[r2SCAN+rVV10] TaN(11-20) (P-62m)/cubic AlSb(110) interface, coincidence cell 2: closest atomic contact across the interface = 1.87 Å